Simulation summary

formula, space group, functional, result
BPO4NH3, "P3, no. 143", r2SCAN+D4, unit cell volume (Z = 1) 92.60 Å³; volume per atom 9.260 Å³
MgPtZn, Cmcm, r²SCAN, unit cell volume (12 atoms) 198.8 Å³
AgCu2SbSe4, "I-42m, no. 121", r²SCAN, unit cell volume 386.4 Å³; number of atoms in the cell 16
Mn3WO6, "R-3, no. 148", r2SCAN+U, "unit cell volume (hexagonal axes, Z = 6) 717.0 Å³; volume per atom 11.95 Å³"
InGa2Te2, "R3m, no. 160", HSE06, "unit cell volume (hexagonal axes, 15 atoms) 404.5 Å³; volume per atom 26.96 Å³"
SrCaMgP2, "Cmc2_1, no. 36", PET-OMat-S+D3(BJ) (machine-learned potential), unit cell volume (20 atoms) 477.5 Å³
Ti5In2Sb, "I4/mmm, no. 139", r²SCAN, unit cell volume (Z = 2) 292.8 Å³
Sr2SnS3, C2/c, GGA-PBEsol, unit cell volume 621.6 Å³; number of atoms in the cell 24